Q: What does r2SCAN+rVV10 give for BeI$_{5}$Y$_{4}$ [C2/m, No. 12]?
A: The interband part of Im ε(ω) at a photon energy of 0.5 eV is 11, the interband part of Im ε(ω) at a photon energy of 0.75 eV is 12, the interband part of Im ε(ω) at a photon energy of 1 eV is 5.5, the interband part of Im ε(ω) at a photon energy of 1.25 eV is 3.6, the interband part of Im ε(ω) at a photon energy of 1.5 eV is 2.8 and the interband part of Im ε(ω) at a photon energy of 2 eV is 4.7.

Q: What does DFT (r2SCAN) give for CoMgSn$_{3}$ [C2/m, No. 12]?
A: The Co 3d electron count per atom (filled states) is 8.1, the centre of gravity of the occupied Co 3d states with respect to the Fermi energy is -1.36 eV, the Sn 5s electron count per atom (filled states) is 1.6, the centre of gravity of the occupied Sn 5s states with respect to the Fermi energy is -7.06 eV, the Sn 5p electron count per atom (filled states) is 2.7 and the centre of gravity of the occupied Sn 5p states with respect to the Fermi energy is -3.14 eV.

Q: What does DFT (r2SCAN) give for ordered Mg$_{0.8}$Cd$_{0.2}$Se [P3m1, No. 156]?
A: The refractive index for light polarized perpendicular to the c axis is 2.141 and the refractive index for light polarized along the c axis is 2.149.

Task: estimate the r2SCAN+rVV10 result for a MgBr$_{2}$ (0001) [P$\bar{3}$m1]/CuGaSe$_{2}$ (101) [I$\bar{4}$2d] junction.
Answer: work of separation 0.162 J m⁻², shortest film–substrate distance 3.51 Å and interface dipole potential step ΔV -0.0702 eV

Task: estimate the r2SCAN+rVV10 result for C$_{40}$H$_{20}$F$_{10}$O$_{6}$ [P$\bar{1}$, No. 2].
Answer: C 2p electron count per atom (filled states) 2.6, occupied C 2p band center relative to the valence band maximum -5.56 eV, H 1s electron count per atom (filled states) 0.7, occupied H 1s band center relative to the valence band maximum -6.00 eV, O 2p electron count per atom (filled states) 4.3 and occupied O 2p band center relative to the valence band maximum -4.57 eV

Task: estimate the DFT (r2SCAN) result for Hf$_{3}$Mn$_{2}$Pt [P4/mmm, No. 123].
Answer: resistivity–mean free path product along the worst axis 24.2 ×10⁻¹⁶ Ω m²

Task: estimate the DFT (r2SCAN) result for Nd$_{2}$PbPd [I4/mmm, No. 139] (remark: 4f moments left out; the magnetic order is undecided).
Answer: maximum magnetic moment on an individual atom 0.15 μ_B, volume magnetization μ$_{0M}$ 0.03 T and abs(P(E$_{F}$)) 24 %

Task: estimate the DFT (r2SCAN) result for PdRh$_{3}$Te$_{6}$ [R3, No. 146].
Answer: average atomic basin volume of palladium from Bader analysis 18.5 Å³, average atomic basin volume of rhodium from Bader analysis 18.2 Å³ and average atomic basin volume of tellurium from Bader analysis 27.3 Å³

Q: What does hybrid DFT (HSE06) give for LaOSe [I4/mmm, No. 139]?
A: The calculated band gap is 2.1 eV.

Task: estimate the r2SCAN+U result for Cl$_{5}$PuRb$_{2}$ [Pnma, No. 62].
Answer: total magnetic moment per atom 0.6 μB/atom

Task: estimate the DFT (r2SCAN) result for HfIr$_{4}$La$_{2}$Si$_{3}$ [P$\bar{4}$m2, No. 115].
Answer: resistivity–mean free path product along the worst axis 40.9 ×10⁻¹⁶ Ω m²

Task: estimate the DFT (PBEsol) result for Ru$_{2}$Si$_{4}$TiV [P4/mmm, No. 123] (in the TiVNi$_{2}$Si$_{4}$ lattice).
Answer: lowest zone-center optical phonon frequency (negative if imaginary) 95.65 1/cm